compound; symmetry; theory; theoretical smallest direct gap [eV]
Cu1 F3 Li4 O2; C2/m; hybrid DFT (HSE06); 3.19